DFT results

Task: estimate the r²SCAN result for Y5Rh2In4 (Pbam).
Answer: energy above the ground-state hull 0.0 meV atom⁻¹, cohesive energy 4.52 eV/atom, N(E_F) 0.52 per eV per atom, unenhanced Sommerfeld coefficient γ 13.4 mJ/(mol K²) and D_calc 6.97 g/cm3

Q: What does r²SCAN give for Au6ZnSn (C2/m)?
A: The energy above the ground-state hull is 62 meV atom⁻¹, the cohesive energy is 3.20 eV/atom, the N(E_F) is 0.36 per eV per atom, the unenhanced Sommerfeld coefficient γ is 6.80 mJ/(mol K²), the D_calc is 15.45 g/cm3 and the formation energy with SOC is -0.042 eV/atom.

Q: What does r²SCAN+rVV10 give for LaY2As2 (P4/mbm)?
A: The energy above the ground-state hull is 120 meV atom⁻¹, the cohesive energy is 5.15 eV/atom, the N(E_F) is 0.35 per eV per atom, the unenhanced Sommerfeld coefficient γ is 4.10 mJ/(mol K²) and the D_calc is 6.18 g/cm3.

Q: What does PET-OMAD-S (machine-learned potential) give for Sc3Ag2Ir (P-3m1)?
A: The α_V/3 (300 K) is 12.35 ×10⁻⁶ K⁻¹, the Grüneisen constant γ at room temperature is 1.903, the constant-pressure heat capacity at room temperature is 145.62 J/(mol K) and the S(298.15 K) is 228.42 J/(mol K).

Q: What does r²SCAN give for Sr2Pt3AuAl4 (P-4m2)?
A: The energy above the ground-state hull is 45 meV atom⁻¹, the cohesive energy is 4.80 eV/atom, the N(E_F) is 0.50 per eV per atom, the unenhanced Sommerfeld coefficient γ is 11.7 mJ/(mol K²), the D_calc is 8.79 g/cm3 and the formation energy with SOC is -0.951 eV/atom.

Q: What does r²SCAN give for Hf2Pd2Ag (P4/mbm)?
A: The energy above the ground-state hull is 76 meV atom⁻¹, the cohesive energy is 5.25 eV/atom, the N(E_F) is 0.69 per eV per atom, the unenhanced Sommerfeld coefficient γ is 8.10 mJ/(mol K²), the D_calc is 12.23 g/cm3 and the formation energy with SOC is -0.495 eV/atom.

Q: What does r²SCAN give for La2MnPd3Ge4 (P-4m2)?
A: The energy above the ground-state hull is 19 meV atom⁻¹, the cohesive energy is 4.71 eV/atom, the N(E_F) is 0.41 per eV per atom, the unenhanced Sommerfeld coefficient γ is 9.8 mJ/(mol K²) and the D_calc is 7.97 g/cm3.

Q: What does r²SCAN give for Sr3LaPt8 (R3m)?
A: The energy above the ground-state hull is 2 meV atom⁻¹, the cohesive energy is 5.56 eV/atom, the N(E_F) is 0.88 per eV per atom, the unenhanced Sommerfeld coefficient γ is 24.8 mJ/(mol K²), the D_calc is 13.63 g/cm3 and the formation energy with SOC is -0.967 eV/atom.

Q: What does r²SCAN give for TiAsTe (Immm)?
A: The energy above the ground-state hull is 14 meV atom⁻¹, the cohesive energy is 4.03 eV/atom, the N(E_F) is 0.12 per eV per atom, the unenhanced Sommerfeld coefficient γ is 0.81 mJ/(mol K²), the D_calc is 6.83 g/cm3 and the formation energy with SOC is -0.753 eV/atom.

Q: What does r²SCAN give for La3ZrP5 (P6_3/mcm)?
A: The energy above the ground-state hull is 122 meV atom⁻¹, the cohesive energy is 5.28 eV/atom, the N(E_F) is 0.24 per eV per atom, the unenhanced Sommerfeld coefficient γ is 5.13 mJ/(mol K²) and the D_calc is 5.44 g/cm3.

Task: estimate the PBEsol+DMFT result for a film with its surfaces parallel to the (001) planes of TiNiCu2 (approximately 10 Å in thickness, {001}-oriented in the parent tetragonal frame, aluminum in place of the outermost copper).
Answer: Sommerfeld coefficient γ 5.956 mJ/(mol K²)

Task: estimate the PBEsol+DMFT result for SrNi2Ga2 (I4/mmm).
Answer: Sommerfeld coefficient γ 9.720 mJ/(mol K²)